Calculated properties

We ran PBEsol+DMFT on MgCoSb (space group F-43m) and found that its largest lasting magnetic moment of any d shell in the paramagnetic regime is 0.331 μ_B, its largest instantaneous d-electron local moment is 1.349 μ_B and its mass enhancement factor is 1.538.

We ran PBEsol+DMFT on LaNi2PN (space group Cmcm) and found that its largest lasting magnetic moment of any d shell in the paramagnetic regime is 0.108 μ_B, its largest instantaneous d-electron local moment is 1.061 μ_B and its mass enhancement factor is 1.373.

When CoGeF4 (space group C2/c) (P = 3 GPa) is calculated with PBEsol+DMFT, the largest lasting magnetic moment of any d shell in the paramagnetic regime is 2.930 μ_B and the largest instantaneous d-electron local moment is 2.942 μ_B.